BiScO3 in C2/c, N on O's site, site 8f at 0.16 0.46 0.37 by r2SCAN with HSE06 band edges -> transition level above valence band (0/-1) 1.39 eV, transition level below conduction band (0/-1) 2.50 eV
Ba2Bi2O5 in P21/c, Ba on Bi's site by r2SCAN with HSE06 band edges (remark: further charges may be stable) -> transition level above valence band (+1/-1) 0.68 eV, transition level below conduction band (+1/-1) 2.26 eV
amorphous O₆₆.₆₇Te₃₃.₃₃, K interstitial (Kᵢ), mean of the individual site values by r2SCAN meta-GGA (remark: the same calculation in HSE06 failed its lab check; a learned potential made the glass) -> transition level above valence band (+1/0) 2.42 eV
scandium orthoaluminate perovskite in Pnma, No. 62, Al-site vacancy (V_Al) by r2SCAN with HSE06 band edges -> transition level above valence band (+1/-2) 1.16 eV, transition level below conduction band (+1/-2) 5.41 eV, transition level above valence band (-2/-3) 1.62 eV, transition level below conduction band (-2/-3) 4.96 eV
dolomite-type barium titanium borate, substitutional F impurity at the O site (F_O) by HSE06 hybrid DFT (remark: further charges may be stable; The perfect crystal gains by a distortion that a defect or a carrier set off in another calculation, so it is probably unstable at 0 K, and these numbers are for the undistorted form) -> transition level above valence band (+1/0) 3.50 eV, transition level below conduction band (+1/0) 0.73 eV
triclinic ordered Na₀.₅Li₀.₅BNH₅ in P1̄, No. 2, H-site vacancy (V_H), atomic position 2i: 0.47, 0.59, 0.62 by r2SCAN with HSE06 band edges (remark: further charges may be stable) -> transition level above valence band (+1/0) 3.50 eV, transition level below conduction band (+1/0) 2.06 eV, transition level above valence band (0/-1) 5.02 eV, transition level below conduction band (0/-1) 0.54 eV
tetragonal BaGe₂P₂ in P4₂mc, No. 105, H interstitial (Hᵢ) by HSE06 hybrid DFT -> transition level above valence band (+1/-1) 1.00 eV, transition level below conduction band (+1/-1) 0.26 eV
monoclinic ZnWO₄ (zinc tungsten oxide) in P2/c, No. 13, substitutional N impurity at the O site (N_O), at (x, y, z) = (0.24, 0.12, 0.6), Wyckoff 4g by r2SCAN with HSE06 band edges (remark: further charges may be stable) -> transition level above valence band (+3/+2) 1.11 eV, transition level below conduction band (+3/+2) 3.28 eV
orthorhombic ZnErCsSe₃ in Cmcm, No. 63, substitutional Mn impurity at the Zn site (Mn_Zn) by HSE06 hybrid DFT (remark: 4f levels left out) -> transition level above valence band (0/-1) 3.05 eV, transition level below conduction band (0/-1) 0.00 eV
orthorhombic germanium(II) sulfide, substitutional Cl impurity at the S site (Cl_S) by HSE06 hybrid DFT -> transition level above valence band (+1/-1) 1.41 eV, transition level below conduction band (+1/-1) 0.28 eV
orthorhombic CaF₂ (calcium difluoride) in Pnma, No. 62, interstitial F (Fᵢ) by HSE06 hybrid DFT -> transition level above valence band (+1/0) 0.95 eV, transition level below conduction band (+1/0) 9.07 eV, transition level above valence band (0/-1) 2.53 eV, transition level below conduction band (0/-1) 7.49 eV
HgBeSe2 in Pna21, Se on Hg's site by HSE06 hybrid DFT -> transition level above valence band (+2/+1) 0.12 eV, transition level below conduction band (+2/+1) 1.79 eV, transition level above valence band (+1/0) 0.37 eV, transition level below conduction band (+1/0) 1.54 eV, transition level above valence band (0/-2) 1.44 eV, transition level below conduction band (0/-2) 0.48 eV
Zn2As2O7 in C2/c, As vacancy, site 8f at 0.1 0.0 0.31 by r2SCAN with HSE06 band edges -> transition level above valence band (-1/-2) 2.98 eV, transition level below conduction band (-1/-2) 1.21 eV
cubic Ca₃AsCl₃ in Pm3̄m, No. 221, substitutional S impurity at the Cl site (S_Cl) by r2SCAN+rVV10 with HSE06 band edges (remark: further charges may be stable) -> transition level above valence band (0/-1) 0.40 eV, transition level below conduction band (0/-1) 2.33 eV
BiTeI in P21/m, Sn on Bi's site by r2SCAN+rVV10 with HSE06 band edges -> transition level above valence band (0/-1) 0.75 eV, transition level below conduction band (0/-1) 0.98 eV
monoclinic CuBaSi₂P₃ in P2₁/m, No. 11, substitutional C impurity at the P site (C_P), site multiplicity 2, Wyckoff letter e, coordinates 0.91 0.25 0.37 by HSE06 hybrid DFT -> transition level above valence band (0/-1) 0.03 eV, transition level below conduction band (0/-1) 1.10 eV